LaYCu2O4 (P-3m1), conduction-band electrons / HSE06+SOC / 300 K Seebeck coefficient when doped to 1e+18 carriers per cubic centimeter: -586 uV/K / 300 K Seebeck coefficient when doped to 1e+19 carriers per cubic centimeter: -389 uV/K / 300 K Seebeck coefficient when doped to 1e+20 carriers per cubic centimeter: -200 uV/K / 300 K Seebeck coefficient when doped to 1e+21 carriers per cubic centimeter: -63 uV/K